Simulation summary

* HfTi2C (space group Cmmm, no. 65): PET-MAD (∂P/∂T)_V at 300 K (MLIP) 2.55 MPa/K